Ni4Fe5Si18 [I4/mmm], double counting: fixed, bands: r2scan, kelvin: 600, wavelength: 5000 by r²SCAN+DMFT at 600 K with a fixed double counting → PM-phase bandgap Eg in the DMFT calculation of optical spectra 0.0 eV, reflectance at a wavelength of 5000 nm from dynamical mean-field theory 93 %, DMFT-calculated linear absorption coefficient for 5000 nm light 48.2 per μm, ratio of DMFT to DFT optical spectral weight up to 0.5 eV 93 %, share of incident solar energy absorbed by a flat surface in DMFT 44 %, visible light transmittance of a 10 nm metal film (DMFT) 38 %
Mn2YH [C2/m], double counting: fixed, bands: r2scan, kelvin: 600, wavelength: 5000 by r²SCAN+DMFT at 600 K with a fixed double counting → PM-phase bandgap Eg in the DMFT calculation of optical spectra 0.0 eV, reflectance at a wavelength of 5000 nm from dynamical mean-field theory 81 %, DMFT-calculated linear absorption coefficient for 5000 nm light 23.4 per μm, ratio of DMFT to DFT optical spectral weight up to 0.5 eV 76 %, share of incident solar energy absorbed by a flat surface in DMFT 41 %, visible light transmittance of a 10 nm metal film (DMFT) 29 %